{"compound": "Al₃InAsSb₃", "space_group": "No. 160", "method": "r2SCAN meta-GGA", "unit cell volume (hexagonal axes) [Å³]": 696.4, "number of formula units Z": 3}
{"compound": "Rb2MgSb4O12", "space_group": "P-31m", "method": "r2SCAN+rVV10", "unit cell volume (19 atoms) [Å³]": 321.1, "volume per atom [Å³]": 16.90}